First-principles data

Task: estimate the r2SCANh result for Li2HfTeO6 in R3.
Answer: volume of the conventional unit cell (hexagonal axes, Z = 3) 315.3 Å³

Task: estimate the rev-vdW-DF2 result for ZrTaS₄ in P2/m.
Answer: unit-cell volume (6 atoms) 122.2 Å³

Task: estimate the r2SCAN result for In₂PtCa in Cmcm.
Answer: cell volume 362.7 Å³ and number of atoms in the cell 16

Q: What does r2SCAN give for Pt₃Tm in Pm-3m?
A: The cell volume V is 67.55 Å³ and the number of atoms in the cell is 4.

Q: What does SevenNet-l3i5 (machine-learned potential) give for GaAl₂Zn₃Ir₆ in Immm?
A: The volume of the unit cell (Z = 2) is 334.1 Å³.

Task: estimate the LDA result for AuInTe2 in P1.
Answer: conventional cell volume 225.1 Å³ and number of formula units Z 2

Q: What does r2SCAN give for SnAu₂BaO₂Se₂ in C2?
A: The conventional cell volume is 420.3 Å³, the number of formula units Z is 2 and the volume per atom is 26.27 Å³.

Q: What does revPBE+D3 give for spinel cadmium indium sulfide?
A: The volume of the conventional unit cell is 1278 Å³ and the number of atoms in the cell is 56.

Task: estimate the HSE06+D3 result for Li2SrSiTe4 in I-42m.
Answer: cell volume V 443.2 Å³, number of formula units Z 2 and volume per atom 27.70 Å³

Q: What does r2SCAN give for Al₅CoNbTi₃ in P4mm?
A: The cell volume V is 151.9 Å³, the number of atoms in the cell is 10 and the volume per atom is 15.19 Å³.

Q: What does HSE06 give for ZrAl2 in P6/mmm?
A: The unit cell volume is 53.63 Å³, the number of atoms in the cell is 3 and the volume per atom is 17.88 Å³.

Q: What does PBEsol give for chalcopyrite BeSiAs₂?
A: The conventional cell volume is 301.3 Å³ and the number of atoms in the cell is 16.

Task: estimate the PBEsol result for Ge₅Si in P-3m1.
Answer: unit cell volume 267.2 Å³, number of atoms in the cell 12 and volume per atom 22.27 Å³

Task: estimate the r2SCAN result for Sc3TiTa4C8 in R-3m.
Answer: unit-cell volume (hexagonal axes, 48 atoms) 547.7 Å³

Task: estimate the r2SCAN result for B₂NP in P3m1.
Answer: unit cell volume 35.14 Å³ and number of atoms in the cell 4

Q: What does LDA give for TlBiS₂ (thallium bismuth sulfide) in R-3m?
A: The cell volume (hexagonal axes) is 302.8 Å³, the number of atoms in the cell is 12 and the volume per atom is 25.23 Å³.